Computed values

MgAu$_{14}$Zn in P4/mmm | r2SCAN | energy above the hull (EAH) 11 meV per atom | cohesive energy per atom 3.33 eV per atom | density of states at the Fermi level 0.29 per eV per atom | bare linear specific-heat coefficient γ$_b$ 11.0 mJ/(mol K²) | calculated density 17.14 g/cm³ | formation energy with SOC -0.135 eV per atom
Mg$_2$Hf$_4$CN in P$\bar{3}$m1 | r2SCAN | energy above the hull (EAH) 75 meV per atom | cohesive energy per atom 5.89 eV per atom | density of states at the Fermi level 0.45 per eV per atom | bare linear specific-heat coefficient γ$_b$ 8.48 mJ/(mol K²) | calculated density 9.23 g/cm³ | formation energy with SOC -0.737 eV per atom
Fe$_3$PdP$_4$ in Pm | r2SCAN | energy above the hull (EAH) 107 meV per atom | cohesive energy per atom 4.31 eV per atom | density of states at the Fermi level 0.17 per eV per atom | bare linear specific-heat coefficient γ$_b$ 3.20 mJ/(mol K²) | calculated density 6.81 g/cm³
EuAuAl$_6$ in P4/mmm | r2SCAN | energy above the hull (EAH) 4 meV per atom | cohesive energy per atom 3.77 eV per atom | density of states at the Fermi level 0.25 per eV per atom | bare linear specific-heat coefficient γ$_b$ 4.72 mJ/(mol K²) | calculated density 5.33 g/cm³ | formation energy with SOC -0.395 eV per atom
Zn$_3$In$_2$Ga$_4$ in Fmmm | r2SCAN | energy above the hull (EAH) 125 meV per atom | cohesive energy per atom 2.16 eV per atom | density of states at the Fermi level 0.34 per eV per atom | bare linear specific-heat coefficient γ$_b$ 7.11 mJ/(mol K²) | calculated density 6.81 g/cm³
Yb2Fe3Si5 in P4/mnc | r2SCAN | energy above the hull (EAH) 0.0 meV per atom | cohesive energy per atom 4.62 eV per atom | density of states at the Fermi level 0.57 per eV per atom | bare linear specific-heat coefficient γ$_b$ 13.4 mJ/(mol K²) | calculated density 7.55 g/cm³ | formation energy with SOC -0.500 eV per atom
CuRh$_3$O$_6$ in R3 | r2SCAN | energy above the hull (EAH) 47 meV per atom | cohesive energy per atom 4.58 eV per atom | density of states at the Fermi level 0.12 per eV per atom | bare linear specific-heat coefficient γ$_b$ 2.8 mJ/(mol K²) | calculated density 7.52 g/cm³
NbFe$_4$Pt in F$\bar{4}$3m | r2SCAN | energy above the hull (EAH) 48 meV per atom | cohesive energy per atom 5.32 eV per atom | density of states at the Fermi level 0.35 per eV per atom | bare linear specific-heat coefficient γ$_b$ 4.98 mJ/(mol K²) | calculated density 10.78 g/cm³ | formation energy with SOC -0.188 eV per atom
Sc$_2$NbNi$_9$ in P4/mmm | r2SCAN | energy above the hull (EAH) 5 meV per atom | cohesive energy per atom 5.05 eV per atom | density of states at the Fermi level 0.34 per eV per atom | bare linear specific-heat coefficient γ$_b$ 9.7 mJ/(mol K²) | calculated density 8.04 g/cm³
V12MoSi3 in Pmmm | r2SCAN | energy above the hull (EAH) 25 meV per atom | cohesive energy per atom 5.11 eV per atom | density of states at the Fermi level 0.89 per eV per atom | bare linear specific-heat coefficient γ$_b$ 33.4 mJ/(mol K²) | calculated density 6.29 g/cm³
Zr$_2$AuAl$_2$ in C2/m | r2SCAN | energy above the hull (EAH) 33 meV per atom | cohesive energy per atom 5.01 eV per atom | density of states at the Fermi level 0.42 per eV per atom | bare linear specific-heat coefficient γ$_b$ 4.90 mJ/(mol K²) | calculated density 7.51 g/cm³ | formation energy with SOC -0.635 eV per atom
Ba$_4$Pt$_2$Cl in R$\bar{3}$m | r2SCAN+rVV10 | energy above the hull (EAH) 0.0 meV per atom | cohesive energy per atom 4.42 eV per atom | density of states at the Fermi level 0.44 per eV per atom | bare linear specific-heat coefficient γ$_b$ 7.28 mJ/(mol K²) | calculated density 6.10 g/cm³ | formation energy with SOC -1.165 eV per atom
ZrMoFe4 in F-43m | r2SCAN | energy above the hull (EAH) 130 meV per atom | cohesive energy per atom 4.98 eV per atom | density of states at the Fermi level 0.80 per eV per atom | bare linear specific-heat coefficient γ$_b$ 11.34 mJ/(mol K²) | calculated density 8.12 g/cm³
Mo12NiAl3 in Pmmm | r2SCAN | energy above the hull (EAH) 46 meV per atom | cohesive energy per atom 5.35 eV per atom | density of states at the Fermi level 0.50 per eV per atom | bare linear specific-heat coefficient γ$_b$ 19.0 mJ/(mol K²) | calculated density 8.97 g/cm³
CuGa$_5$ in Cmmm | r2SCAN | energy above the hull (EAH) 132 meV per atom | cohesive energy per atom 2.93 eV per atom | density of states at the Fermi level 0.36 per eV per atom | bare linear specific-heat coefficient γ$_b$ 5.16 mJ/(mol K²) | calculated density 6.54 g/cm³
Tl2PbS3 in Immm | r2SCAN+rVV10 | energy above the hull (EAH) 38 meV per atom | cohesive energy per atom 3.25 eV per atom | density of states at the Fermi level 0.38 per eV per atom | bare linear specific-heat coefficient γ$_b$ 5.34 mJ/(mol K²) | calculated density 7.96 g/cm³ | formation energy with SOC -0.332 eV per atom